Computed values

Task: estimate the r2SCAN meta-GGA result for TaCrAl (Amm2, No. 38).
Answer: E_above_hull 68 meV/atom, E_coh per atom 5.18 eV/atom, total DOS at the Fermi energy 0.56 per eV per atom, bare electronic specific heat coefficient γ 3.93 mJ/(mol K²), mass per unit volume 9.76 g/cc and formation energy E_f calculated with spin–orbit coupling (SOC) -0.169 eV/atom

Task: estimate the r²SCAN+rVV10 result for AsTe₂ (C2/m, No. 12).
Answer: E_above_hull 58 meV/atom, E_coh per atom 2.64 eV/atom, total DOS at the Fermi energy 0.37 per eV per atom, bare electronic specific heat coefficient γ 2.64 mJ/(mol K²), mass per unit volume 6.21 g/cc and formation energy E_f calculated with spin–orbit coupling (SOC) 0.051 eV/atom

Q: What does r2SCAN meta-GGA give for Ti₄WAu₃ (P4/mmm, No. 123)?
A: The E_above_hull is 67 meV/atom, the E_coh per atom is 4.95 eV/atom, the total DOS at the Fermi energy is 0.88 per eV per atom, the bare electronic specific heat coefficient γ is 16.56 mJ/(mol K²), the mass per unit volume is 11.9 g/cc and the formation energy E_f calculated with spin–orbit coupling (SOC) is -0.357 eV/atom.

Q: What does r2SCAN meta-GGA give for Pd₄CuGa (Cmmm, No. 65)?
A: The E_above_hull is 0.0 meV/atom, the E_coh per atom is 4.25 eV/atom, the total DOS at the Fermi energy is 0.33 per eV per atom, the bare electronic specific heat coefficient γ is 4.62 mJ/(mol K²) and the mass per unit volume is 10.97 g/cc.